When Ge<sub>3</sub>Si (R3m, #160) (biaxial ε<sub>∥</sub> = -1%, (0001) plane) is calculated with HSE06, the calculated direct gap E<sub>g</sub>,dir is 1.277 eV, the energy relative to the unstrained structure is 3.032 meV/atom and the average in-plane stress (tensile positive) is -2.172 GPa. We ran r²SCAN on CaGa<sub>2</sub>IrNi (I-4m2, #119) and found that its rigidity modulus is 44.2 GPa, its Young's modulus E is 116 GPa, its Poisson coefficient is 0.31, its mass per unit volume is 8.26 g/cm3, its hydrostatic bulk modulus is 102 GPa and its universal anisotropy factor A<sub>U</sub> is 0.29. When B<sub>3</sub>MnMo (Cmcm, #63) is calculated with r²SCAN, the lightness (L*) is 81, the a* value is 0.00, the CIELAB b* (+ yellow, − blue) is 0.00 and the chroma C* is 0.00. When CdSbTeY (P3m1, #156) (temperature: 900, bands: hse06, carriers: holes, doping: 19) is calculated with strained cells' levels (r²SCAN, without spin-orbit coupling), the valence-band deformation potential is 2.4 eV. When Ba<sub>3</sub>IrO<sub>9</sub>RuZn (P-3m1, #164) is calculated with r²SCAN, the energy separation to the next valence band of the same spin is 0.01 eV. We ran r²SCAN on Ca<sub>3</sub>Ga<sub>4</sub>Zn<sub>4</sub> (Immm, #71) and found that its average Bader volume of Ca is 14.5 Å3, its average Bader volume of Zn is 20.6 Å3 and its average Bader volume of Ga is 24.7 Å3. We ran G0W0 from r²SCAN (with r²SCAN's spin-orbit coupling added) on AlGaN<sub>2</sub> (P3m1, #156) and found that its calculated smallest direct gap from G0W0 with spin-orbit coupling is 4.69 eV and its calculated difference between the direct and fundamental band gaps (G0W0+SOC) is 0.00 eV. When a sheet of In2Ga6Se7S (Cm) (1 layer) is calculated with HSE06+D3, the cleavage energy E<sub>cl</sub> is 0.19 J/m2. We ran r²SCAN with spin–orbit coupling on holes in CaAu2GeSe4 (I222) (remark: The undoped crystal's own electrons and holes change the coefficient by 10 μV/K or more up to 10¹⁸ per cm³ at 900 K, and the second set's often at heavier doping and lower temperature too. Those values hang on the gap, and on giving electrons and holes the same relaxation time. r2SCAN usually makes a gap too narrow. HSE06 gives these bands a gap of 1.52 eV) and found that its 600 K Seebeck coefficient when doped to 1e+18 carriers per cubic centimeter is 541 μV K⁻¹, its 600 K Seebeck coefficient when doped to 1e+19 carriers per cubic centimeter is 344 μV K⁻¹, its 600 K Seebeck coefficient when doped to 1e+20 carriers per cubic centimeter is 158 μV K⁻¹ and its 600 K Seebeck coefficient when doped to 1e+21 carriers per cubic centimeter is 42 μV K⁻¹. When FrMo<sub>3</sub>O<sub>8</sub> (P-3m1, #164) is calculated with r²SCAN+U, the effective mass of electrons is 2.60 mₑ. When Ba3P3I2 (Pnma) is calculated with r²SCAN+rVV10, the real part ε<sub>1</sub> of the complex permittivity for 633 nm light is 5.6 and the imaginary part of the dielectric function at 633 nm is 0.94. When C<sub>4</sub>H<sub>4</sub>CuN<sub>2</sub>O<sub>4</sub>Re (P2<sub>1</sub>/c, #14) is calculated with r²SCAN with spin–orbit coupling, the valence-band spin splitting is 0.00 meV, the linear spin-splitting coefficient for holes is 0.00 eV Å, the conduction-band spin splitting is 0.00 meV and the k-linear conduction-band spin-splitting coefficient is 0.00 eV Å. When La4C4SO3 (Cm) is calculated with LDA, the calculated electronic band gap is 2.44 eV. We ran r²SCAN+rVV10 on the Co(0001)/1L-MoSSe (Se side down) junction and found that its unrelaxed separation energy per unit area is 1.11 J/m2, its interfacial separation d<sub>int</sub> is 2.40 Å, its contact work function is 5.13 eV and its vacuum-level shift ΔE<sub>vac</sub> upon sheet adsorption is 0.0150 eV. When the (001) surface of Sr2TbRuO6 (P21/c) is calculated with r²SCAN, the γ<sub>surf</sub> is 1.18 J/m2. We ran GLLB-SC on As<sub>3</sub>F<sub>3</sub>Ga<sub>4</sub> (Cm, #8) (remark: doubtful: the cells may differ in a second way, such as a distortion that only some of them made, so their differences needn't come from the stated change) and found that its hole effective mass (harmonic mean over directions) is 0.188 mₑ.